Computed values

With r2SCAN+rVV10, we obtain for CuBaAsSe3 [P21/m, no. 11] a unit cell volume of 297.8 Å³, a number of formula units Z of 2 and a volume per atom of 24.82 Å³.

Calculations on antimony(III,V) oxide [I41/amd, no. 141] with LAK yield a conventional cell volume of 186.6 Å³ and a number of atoms in the cell of 12.

With RPBE, we obtain for ordered Ga0.5Al0.5P [P3m1, no. 156] a volume of the conventional unit cell of 86.32 Å³, a number of atoms in the cell of 4 and a volume per atom of 21.58 Å³.

With BEEF-vdW, we obtain for Sn2GaCuO6 [R3, no. 146] a volume of the conventional unit cell (hexagonal axes) of 359.2 Å³ and a number of atoms in the cell of 30.